Computed values

* Ga3InSr2 (Fmmm, #69): DFT (r2SCAN) unscreened Drude plasma energy 3.65 eV, lowest principal unscreened plasma frequency 2.81 eV, position of the lowest plasmon resonance 11.35 eV, plasmonic quality factor −ε1/ε2 at 633 nm 0.15, solar absorptance at zero transmittance 53 %, visible light transmittance of a 10 nm film 40 %
* CuGaPdTi (F-43m, #216): DFT (r2SCAN) unscreened Drude plasma energy 3.25 eV, position of the lowest plasmon resonance 14.52 eV, interband absorption edge 0.45 eV, solar absorptance at zero transmittance 49 %, visible light transmittance of a 10 nm film 33 %, mean imaginary dielectric constant ε₂ due to interband transitions at wavelengths of 800 to 2500 nm 30